DFT results

Task: estimate the PET-OMat-S (machine-learned potential) result for Ge4SnC3 (space group P3m1).
Answer: unit-cell volume 128.9 Å³ and number of atoms in the cell 8